Bi₂Al₄O₉ (Pbam), point defect Ru_Bi, 1 in 4 by SCAN+rVV10 -> total spin magnetic moment of the cell 1 μ_B, maximum site-projected spin moment 0.776 μ_B